formula, space group, case, theory, remark, result
ScSeCl, F-43m, -, SevenNet-0+D3(BJ) (machine-learned potential), -, lowest optical-branch frequency at the BZ center (negative for an imaginary mode) 129.3 cm^-1
wolframite-type ScNbO4, P2/c, +1% uniaxial strain along [001], r²SCAN, -, static relative permittivity 26.0
sodium indium technetium oxide (Na3In3TcO8), R-3m, -, r²SCAN, -, density of states effective mass for electrons 0.52 mₑ; effective density of states in the conduction band at 300 K 9.3e+18 cm⁻³; CB1–CB2 separation within the CBM spin channel 0.44 eV; hole effective mass mh* 7.0 mₑ; DOS effective mass m*_DOS (holes) 9.8 mₑ; valence-band effective DOS at 300 K 7.7e+20 cm⁻³
copper silicide (Cu3Si), C2/m, "neutral copper vacancy (V(Cu)) (site 2 of 3), 32-atom cell", GGA-PBEsol, -, electronic density of states near the Fermi level (within about 0.4 eV) 0.318 states/eV per atom
Sc-Ta-Fe compound ScTa2Fe3, P4/mmm, -, r²SCAN, -, bulk resistivity times mean free path along the axis where the product is largest 17.7 ×10⁻¹⁶ Ω m²
UTa2O8, C2/m, -, r²SCAN shifted to the HSE06 gap, -, real part of the refractive index for E ∥ b at 589 nm 2.15; refractive index n for 589 nm light polarised at 39° to the c axis 2.24; refractive index n at 27° from [100] (λ = 589 nm) 2.32
Fe4V2GeSi, P4/mmm, -, r²SCAN, -, B0 194 GPa
indium tin sulfide (In2Sn25S51), P3, -, HSE06+D3, -, formation energy -0.49 eV atom⁻¹
EuHCl, P4/nmm, at 300 K, r²SCAN, -, force from third-order IFCs as % of that from second-order IFCs at classical thermal displacements 20; percentage share of four-phonon interactions in the scattering of heat-conducting phonons 7; percentage of lattice thermal conductivity from wave-like tunnelling 2
Co3CuAl4, P4/mmm, -, r²SCAN, -, B0 165 GPa
ScNpMoO6, P42nm, -, r²SCAN+U, -, formation energy -2.97 eV atom⁻¹
cesium palladium hydride (Cs2PdH4), P4_2/mnm, -, r²SCAN+rVV10, -, density of states effective mass for electrons 1.6 mₑ; effective density of states in the conduction band at 300 K 5.1e+19 cm⁻³; gap to the next-higher conduction band 0.47 eV; hole effective mass mh* 11 mₑ; DOS effective mass m*_DOS (holes) 13 mₑ; valence-band effective DOS at 300 K 1.2e+21 cm⁻³
nickel palladium sulfide (NiPd3S4), P4_2/m, holes, r²SCAN with spin–orbit coupling, "The undoped crystal's own electrons and holes change the coefficient by 10 μV/K or more up to 10¹⁸ per cm³ at 300 K, up to 10²⁰ at 600 K and up to 10²¹ at 900 K, and the second set's often at heavier doping and lower temperature too. Those values, of which some even have their sign reversed, hang on the gap, and on giving electrons and holes the same relaxation time. r2SCAN usually makes a gap too narrow. HSE06 gives these bands a gap of 1.06 eV", (S²σ/τ)_max at T = 300 K 12 ×10¹⁰ W/(m K² s); (S²σ/τ)_max at T = 600 K 17 ×10¹⁰ W/(m K² s); (S²σ/τ)_max at T = 900 K 12 ×10¹⁰ W/(m K² s)
yttrium cobalt antimonide (YCo4Sb2), P4_2/mnm, -, r²SCAN, -, magnetic moment per atom 0.89 Bohr magnetons per atom
K2TeAt4, I4/mmm, -, r²SCAN+rVV10, -, K-site Vzz 0.133 ×10²¹ V/m²; potassium electric field gradient (EFG) asymmetry parameter 0.00; magnitude of the K quadrupole coupling constant 0.194 MHz; position of the highest-frequency peak in the potassium NQR spectrum 0.097 MHz; Te-site Vzz -127 ×10²¹ V/m²; tellurium electric field gradient (EFG) asymmetry parameter 0.00
CuZnGeO4, P4122, -, r²SCANh, -, magnetic moment per atom 0.00 Bohr magnetons per atom